| compound | case | theory | remark | maximum zone-center phonon frequency (no LO-TO splitting) [cm-1] |
|---|---|---|---|---|
| stibnite (Sb2S3) | +4.5% (001) biaxial strain, out-of-plane dimension fixed | PET-OMat-S+D3(BJ) (machine-learned potential) | without LO-TO splitting | 324 |